Simulation summary

r2SCAN meta-GGA predicts that HfCoIrGa (F4̄3m) has a plasma frequency of 3.43 eV, a √⟨v_F²⟩ of 4.91 ×10⁵ m/s and a resistivity–mean free path product (ρλ) of 21.8 ×10⁻¹⁶ Ω m².

r2SCAN meta-GGA predicts that ScPtGe (Pnma) has a plasma frequency of 3.97 eV, a √⟨v_F²⟩ of 5.39 ×10⁵ m/s, a resistivity–mean free path product (ρλ) of 17.8 ×10⁻¹⁶ Ω m², a minimum plasma frequency of 3.34 eV, a highest plasma frequency ω_p in any direction of 4.89 eV and a best-axis ρλ of 11.4 ×10⁻¹⁶ Ω m².

r2SCAN+U gives PbFe(BO₃)₂ (R3̄) a plasma frequency of 0.48 eV, a √⟨v_F²⟩ of 1.31 ×10⁵ m/s, a resistivity–mean free path product (ρλ) of 300 ×10⁻¹⁶ Ω m², a minimum plasma frequency of 0.32 eV, a highest plasma frequency ω_p in any direction of 0.54 eV and a best-axis ρλ of 244 ×10⁻¹⁶ Ω m².

r2SCAN meta-GGA gives Gd₅Pd₂O₁₂ (C2/m) a plasma frequency of 0.85 eV, a √⟨v_F²⟩ of 0.87 ×10⁵ m/s, a resistivity–mean free path product (ρλ) of 63.2 ×10⁻¹⁶ Ω m², a minimum plasma frequency of 0.44 eV, a highest plasma frequency ω_p in any direction of 1.26 eV and a best-axis ρλ of 30.4 ×10⁻¹⁶ Ω m².

r2SCAN meta-GGA gives Nb₅S₄ (I4/m) a plasma frequency of 3.10 eV, a √⟨v_F²⟩ of 3.46 ×10⁵ m/s, a resistivity–mean free path product (ρλ) of 20.8 ×10⁻¹⁶ Ω m², a minimum plasma frequency of 2.58 eV, a highest plasma frequency ω_p in any direction of 3.94 eV and a best-axis ρλ of 13.5 ×10⁻¹⁶ Ω m².

r2SCAN meta-GGA predicts that Sr₄CuGa₃ (Pmm2) has a plasma frequency of 2.76 eV, a √⟨v_F²⟩ of 3.42 ×10⁵ m/s, a resistivity–mean free path product (ρλ) of 23.8 ×10⁻¹⁶ Ω m², a minimum plasma frequency of 1.60 eV, a highest plasma frequency ω_p in any direction of 3.40 eV and a best-axis ρλ of 16.5 ×10⁻¹⁶ Ω m².

r2SCAN meta-GGA gives Ca₂Au₄Ga₃Sn (P4̄m2) a plasma frequency of 5.45 eV, a √⟨v_F²⟩ of 8.04 ×10⁵ m/s, a resistivity–mean free path product (ρλ) of 13.9 ×10⁻¹⁶ Ω m², a minimum plasma frequency of 3.90 eV, a highest plasma frequency ω_p in any direction of 6.07 eV and a best-axis ρλ of 10.7 ×10⁻¹⁶ Ω m².

r2SCAN meta-GGA predicts that CaCoZn11 (C2/m) has a plasma frequency of 3.76 eV, a √⟨v_F²⟩ of 4.89 ×10⁵ m/s, a resistivity–mean free path product (ρλ) of 19.2 ×10⁻¹⁶ Ω m², a minimum plasma frequency of 2.53 eV, a highest plasma frequency ω_p in any direction of 4.47 eV and a best-axis ρλ of 14.5 ×10⁻¹⁶ Ω m².

r2SCAN meta-GGA gives YPd₅Ge (P4/mmm) a plasma frequency of 3.89 eV, a √⟨v_F²⟩ of 8.29 ×10⁵ m/s, a resistivity–mean free path product (ρλ) of 27.3 ×10⁻¹⁶ Ω m², a minimum plasma frequency of 3.58 eV, a highest plasma frequency ω_p in any direction of 4.04 eV and a best-axis ρλ of 25.5 ×10⁻¹⁶ Ω m².

r2SCAN meta-GGA gives Cu₃ZnGa (Cmcm) a plasma frequency of 7.94 eV, a √⟨v_F²⟩ of 10.3 ×10⁵ m/s, a resistivity–mean free path product (ρλ) of 8.37 ×10⁻¹⁶ Ω m², a minimum plasma frequency of 7.24 eV, a highest plasma frequency ω_p in any direction of 8.37 eV and a best-axis ρλ of 7.68 ×10⁻¹⁶ Ω m².

r2SCAN meta-GGA gives TiCoIrPt (Pmmm) a plasma frequency of 4.28 eV, a √⟨v_F²⟩ of 4.87 ×10⁵ m/s, a resistivity–mean free path product (ρλ) of 13.9 ×10⁻¹⁶ Ω m², a minimum plasma frequency of 3.18 eV, a highest plasma frequency ω_p in any direction of 5.25 eV and a best-axis ρλ of 9.02 ×10⁻¹⁶ Ω m².

r2SCAN meta-GGA predicts that Zr₅TiRh₆ (C2/m) has a plasma frequency of 3.53 eV, a √⟨v_F²⟩ of 4.56 ×10⁵ m/s, a resistivity–mean free path product (ρλ) of 18.9 ×10⁻¹⁶ Ω m², a minimum plasma frequency of 2.35 eV, a highest plasma frequency ω_p in any direction of 4.30 eV and a best-axis ρλ of 12.8 ×10⁻¹⁶ Ω m².

r2SCAN meta-GGA predicts that Ba₈Sn₂Ge (C2/m) has a plasma frequency of 1.22 eV, a √⟨v_F²⟩ of 2.51 ×10⁵ m/s, a resistivity–mean free path product (ρλ) of 90.8 ×10⁻¹⁶ Ω m², a minimum plasma frequency of 0.79 eV, a highest plasma frequency ω_p in any direction of 1.57 eV and a best-axis ρλ of 59.0 ×10⁻¹⁶ Ω m².

r2SCAN meta-GGA gives Ti₅Ge₄ (Pnma) a plasma frequency of 1.61 eV, a √⟨v_F²⟩ of 1.73 ×10⁵ m/s, a resistivity–mean free path product (ρλ) of 35.9 ×10⁻¹⁶ Ω m², a minimum plasma frequency of 1.52 eV, a highest plasma frequency ω_p in any direction of 1.74 eV and a best-axis ρλ of 31.9 ×10⁻¹⁶ Ω m².

r2SCAN meta-GGA predicts that A15 Mo₃Ge (Pm3̄n) has a plasma frequency of 5.77 eV, a √⟨v_F²⟩ of 6.32 ×10⁵ m/s and a resistivity–mean free path product (ρλ) of 9.50 ×10⁻¹⁶ Ω m².

r2SCAN+rVV10 gives SrIrSb₂ (Immm) a plasma frequency of 3.25 eV, a √⟨v_F²⟩ of 5.39 ×10⁵ m/s, a resistivity–mean free path product (ρλ) of 26.7 ×10⁻¹⁶ Ω m², a minimum plasma frequency of 2.36 eV, a highest plasma frequency ω_p in any direction of 4.26 eV and a best-axis ρλ of 16.2 ×10⁻¹⁶ Ω m².